First-principles data

Formula, Symmetry, Functional, Result
monoclinic SnZr2S6, C2/m, HSE06+D3(BJ), volume of the conventional unit cell 389.7 Å³; number of atoms in the cell 18
Pt3Cu2, P-3m1, DFT (r2SCAN), volume of the unit cell (5 atoms) 69.98 Å³
CSi2, P-3m1, DFT (PBEsol), cell volume V (6 atoms) 89.57 Å³; volume per atom 14.93 Å³
HfNbSn2S8, Cm, PBE+D3(BJ), unit-cell volume 521.1 Å³; number of atoms in the cell 24
orthorhombic Ni2Te, Cmcm, vdW-DF2, unit cell volume (12 atoms) 246.1 Å³
Gd2MnIr4As3, P-4m2, DFT (PBEsol), volume of the conventional unit cell (10 atoms) 171.8 Å³
orthorhombic AgYSrSe3, Cmcm, PET-OMAD-S (machine-learned potential), volume of the unit cell (Z = 4) 590.2 Å³
monoclinic Ga2AgRh3, P2/m, DFT (r2SCAN), unit cell volume 85.08 Å³; number of atoms in the cell 6
orthorhombic HfAsTe, Immm, r²SCAN+rVV10, cell volume V 266.4 Å³; number of formula units Z 4
tetragonal CoPt2Ni, P4/mmm, HSE12, cell volume (4 atoms) 55.22 Å³; volume per atom 13.80 Å³
orthorhombic HgNaAsO4, Cmcm, DFT (r2SCAN), unit-cell volume (28 atoms) 386.1 Å³
tetragonal Mo6RuNb, P4/mmm, DFT (r2SCAN), unit cell volume 125.6 Å³; number of formula units Z 1; volume per atom 15.70 Å³
NiCu2, Fm-3m, SevenNet-l3i5 (machine-learned potential), volume of the conventional unit cell (12 atoms) 165.0 Å³; volume per atom 13.75 Å³
monoclinic RbCsH2Se2, Pm, DFT (r2SCAN), unit-cell volume 192.4 Å³; number of atoms in the cell 6
NaAg2SbS4, I222, r²SCAN+rVV10, cell volume (16 atoms) 372.2 Å³
CuCo4GaSe6, C222, DFT (r2SCAN), volume of the conventional unit cell 511.7 Å³; number of formula units Z 2